Computed values

According to r2SCAN meta-GGA, IrCu6 (R-3m) (+1% uniaxial strain along [0001]) has a mean lateral strain ε_lat of -0.234 %.
At the r2SCAN meta-GGA level, Pd₆Se (R3̄m, No. 166) (-2% uniaxial strain along [1-100]) shows a mean lateral strain ε_lat of 1.009 %.
According to r2SCAN meta-GGA, La₆InAgZn₄ (I4/mmm, No. 139) (-2.4% uniaxial strain along [001]) has a mean lateral strain ε_lat of 0.946 %.
At the HSE06 hybrid DFT level, alpha-AgGaO₂ (-1% uniaxial strain along [11-20]) shows a mean lateral strain ε_lat of 0.225 %.
According to r2SCAN meta-GGA, anti-K2NiF4-type K₄OBr₂ (+3% uniaxial strain along [110]) has a mean lateral strain ε_lat of -0.814 %.
According to r2SCAN meta-GGA, TiNb3CN3 (P3m1) (-2.4% uniaxial strain along [11-20]) has a mean lateral strain ε_lat of 0.711 %.
At the r2SCAN meta-GGA level, hexagonal BaBr₂ (-3% uniaxial strain along [1-100]) shows a mean lateral strain ε_lat of 1.186 %.
At the r2SCAN meta-GGA level, RbVBr₃ (P6₃/mmc, No. 194) (+0.75% uniaxial strain along [1-100]) shows a mean lateral strain ε_lat of -0.151 %.